formula, symmetry, method, result
RbNa2PdO2, Pnnm, r²SCAN, volume of the conventional unit cell (Z = 2) 225.0 Å³
NaCo2O4, P21/m, r²SCAN+U, unit-cell volume 150.5 Å³; number of formula units Z 2; volume per atom 10.75 Å³